{"compound": "AgCdAlTe3", "space_group": "Cm", "system": "In-for-Cd substitution (In_Cd), in the growth that favours it most", "method": "r²SCAN+rVV10 with HSE06 band edges", "charge-state +1 formation energy (EF at the VB maximum) [eV]": -0.15, "charge-state -1 formation energy (EF at the VB maximum) [eV]": 2.20}
{"compound": "BiSe2", "space_group": "C2/m", "system": "F-for-Se substitution (F_Se), site 4i at 0.31 0 0.38, in the growth that favours it most", "method": "r²SCAN+rVV10 with HSE06 band edges", "charge-state +1 formation energy (EF at the VB maximum) [eV]": 0.18, "charge-state 0 formation energy (EF at the VB maximum) [eV]": 0.97, "charge-state -1 formation energy (EF at the VB maximum) [eV]": 2.00}
{"compound": "Ba2CaAl2P4", "space_group": "C2/m", "system": "Ba-site vacancy (V_Ba), in the growth that favours it most", "method": "r²SCAN+rVV10 with HSE06 band edges", "remark": "further charges may be stable", "charge-state 0 formation energy (EF at the VB maximum) [eV]": 2.29, "charge-state -2 formation energy (EF at the VB maximum) [eV]": 2.76}
{"compound": "GeSiSe3", "space_group": "C2/m", "system": "As on Ge's site, in the growth that favours it most", "method": "r²SCAN+rVV10 with HSE06 band edges", "charge-state +1 formation energy (EF at the VB maximum) [eV]": 0.32, "charge-state -1 formation energy (EF at the VB maximum) [eV]": 1.85}
{"compound": "WMoSe4", "space_group": "P-6m2", "system": "Mo-site vacancy (V_Mo), in the growth that favours it most", "method": "r²SCAN+rVV10 with HSE06 band edges", "charge-state +2 formation energy (EF at the VB maximum) [eV]": 4.03, "charge-state +1 formation energy (EF at the VB maximum) [eV]": 3.64, "charge-state 0 formation energy (EF at the VB maximum) [eV]": 3.62, "charge-state -1 formation energy (EF at the VB maximum) [eV]": 4.00, "charge-state -2 formation energy (EF at the VB maximum) [eV]": 4.96, "charge-state -3 formation energy (EF at the VB maximum) [eV]": 6.38}
{"compound": "Cu2InGaS4", "space_group": "I-4", "system": "Mg on Ga's site, in the growth that favours it most", "method": "r²SCAN with HSE06 band edges", "charge-state 0 formation energy (EF at the VB maximum) [eV]": 0.97}
{"compound": "Ca3ZrSi2O9", "space_group": "P21/c", "system": "H interstitial (H_i), in the growth that favours it most", "method": "r²SCAN with HSE06 band edges", "charge-state +1 formation energy (EF at the VB maximum) [eV]": -2.11, "charge-state -1 formation energy (EF at the VB maximum) [eV]": 6.25, "charge-state -2 formation energy (EF at the VB maximum) [eV]": 12.74}
{"compound": "cubic Sc2O3", "space_group": "Ia-3", "system": "Si interstitial (Si_i), in the growth that favours it most", "method": "r²SCAN with HSE06 band edges", "charge-state -2 formation energy (EF at the VB maximum) [eV]": 16.00}
{"compound": "2H-SiC", "space_group": "P63mc", "system": "Si vacancy, in the growth that favours it most", "method": "r²SCAN with HSE06 band edges", "charge-state -4 formation energy (EF at the VB maximum) [eV]": 16.61}
{"compound": "YSeF", "space_group": "P21/m", "system": "Mg-for-Y substitution (Mg_Y), site 2e at 0.54 0.25 0.37, in the growth that favours it most", "method": "r²SCAN with HSE06 band edges", "remark": "further charges may be stable", "charge-state 0 formation energy (EF at the VB maximum) [eV]": 1.47, "charge-state -1 formation energy (EF at the VB maximum) [eV]": 1.85}
{"compound": "InAl2Sb3", "space_group": "Cc", "system": "Al on In's site, in the growth that favours it most", "method": "r²SCAN+rVV10 with HSE06 band edges", "charge-state 0 formation energy (EF at the VB maximum) [eV]": 0.06}
{"compound": "WMoO6", "space_group": "Amm2", "system": "interstitial O (O_i), in the growth that favours it most", "method": "r²SCAN with HSE06 band edges", "charge-state +4 formation energy (EF at the VB maximum) [eV]": -1.64, "charge-state +3 formation energy (EF at the VB maximum) [eV]": -1.37, "charge-state +1 formation energy (EF at the VB maximum) [eV]": 1.25, "charge-state 0 formation energy (EF at the VB maximum) [eV]": 2.57, "charge-state -2 formation energy (EF at the VB maximum) [eV]": 6.59}
{"compound": "Cd2SiAs4", "space_group": "Pnma", "system": "O-for-As substitution (O_As), site 4c at 0.1 0.25 0.96, in the growth that favours it most", "method": "r²SCAN with HSE06 band edges", "charge-state +1 formation energy (EF at the VB maximum) [eV]": 2.46, "charge-state 0 formation energy (EF at the VB maximum) [eV]": 2.82, "charge-state -1 formation energy (EF at the VB maximum) [eV]": 2.86}
{"compound": "ZrO2", "space_group": "P42/nmc", "system": "Si-for-O substitution (Si_O), in the growth that favours it most", "method": "r²SCAN with HSE06 band edges", "remark": "further charges may be stable", "charge-state +4 formation energy (EF at the VB maximum) [eV]": -11.49, "charge-state +1 formation energy (EF at the VB maximum) [eV]": 2.50, "charge-state 0 formation energy (EF at the VB maximum) [eV]": 7.01, "charge-state -1 formation energy (EF at the VB maximum) [eV]": 11.63, "charge-state -2 formation energy (EF at the VB maximum) [eV]": 15.69}
{"compound": "Zn2GeSiN4", "space_group": "I-4", "system": "Li-for-Zn substitution (Li_Zn), site 2c at 0 0.5 0.25, in equilibrium with the phases into which the crystal would decompose", "method": "r²SCAN with HSE06 band edges", "remark": "further charges may be stable", "charge-state 0 formation energy (EF at the VB maximum) [eV]": 2.15, "charge-state -1 formation energy (EF at the VB maximum) [eV]": 2.88}
{"compound": "InGeTe3", "space_group": "P-31m", "system": "O on Te's site, in the growth that favours it most", "method": "r²SCAN+rVV10 with HSE06 band edges", "charge-state +2 formation energy (EF at the VB maximum) [eV]": 1.60, "charge-state 0 formation energy (EF at the VB maximum) [eV]": 1.54, "charge-state -1 formation energy (EF at the VB maximum) [eV]": 2.90, "charge-state -2 formation energy (EF at the VB maximum) [eV]": 3.70}
{"compound": "AgInGeTe4", "space_group": "I-4", "system": "Ge on In's site, in the growth that favours it most", "method": "r²SCAN+rVV10 with HSE06 band edges", "charge-state +1 formation energy (EF at the VB maximum) [eV]": -0.36, "charge-state 0 formation energy (EF at the VB maximum) [eV]": 0.41, "charge-state -1 formation energy (EF at the VB maximum) [eV]": 1.25}
{"compound": "beta-Li3PO4", "space_group": "Pmn21", "system": "N-for-O substitution (N_O), site 4b at 0.21 0.69 0.4, in the growth that favours it most", "method": "r²SCAN with HSE06 band edges", "charge-state +1 formation energy (EF at the VB maximum) [eV]": 0.56, "charge-state 0 formation energy (EF at the VB maximum) [eV]": 2.07, "charge-state -1 formation energy (EF at the VB maximum) [eV]": 5.58}
{"compound": "AlVO4", "space_group": "C2/m", "system": "H interstitial (H_i), in the growth that favours it most", "method": "r²SCAN with HSE06 band edges", "charge-state +1 formation energy (EF at the VB maximum) [eV]": -2.19, "charge-state 0 formation energy (EF at the VB maximum) [eV]": 0.43}
{"compound": "Cu2CdGeTe2Se2", "space_group": "Fmm2", "system": "N-for-Te substitution (N_Te), in the growth that favours it most", "method": "r²SCAN+rVV10 with HSE06 band edges", "charge-state 0 formation energy (EF at the VB maximum) [eV]": 2.82, "charge-state -1 formation energy (EF at the VB maximum) [eV]": 2.85}
{"compound": "thortveitite (Sc2Si2O7)", "space_group": "C2/m", "system": "Sc vacancy, in the growth that favours it most", "method": "r²SCAN with HSE06 band edges", "charge-state +1 formation energy (EF at the VB maximum) [eV]": 5.67, "charge-state -2 formation energy (EF at the VB maximum) [eV]": 9.99, "charge-state -3 formation energy (EF at the VB maximum) [eV]": 12.74}
{"compound": "Ba3Bi2Se6", "space_group": "C2/m", "system": "Bi vacancy, site 4i at 0.37 0 0.45, in the growth that favours it most", "method": "r²SCAN+rVV10 with HSE06 band edges", "remark": "further charges may be stable", "charge-state +1 formation energy (EF at the VB maximum) [eV]": 0.99, "charge-state 0 formation energy (EF at the VB maximum) [eV]": 1.99, "charge-state -1 formation energy (EF at the VB maximum) [eV]": 2.22, "charge-state -3 formation energy (EF at the VB maximum) [eV]": 4.13}
{"compound": "tetragonal rutile SnO2", "system": "Cu-for-Sn substitution (Cu_Sn), in the growth that favours it most", "method": "r²SCAN with HSE06 band edges", "charge-state -1 formation energy (EF at the VB maximum) [eV]": 4.27, "charge-state -2 formation energy (EF at the VB maximum) [eV]": 7.23}
{"compound": "BiSb3Se6", "space_group": "P21/m", "system": "F-for-Se substitution (F_Se), site 2e at 0.76 0.25 0.24, in the growth that favours it most", "method": "r²SCAN+rVV10 with HSE06 band edges", "charge-state +1 formation energy (EF at the VB maximum) [eV]": 0.17, "charge-state -1 formation energy (EF at the VB maximum) [eV]": 1.59}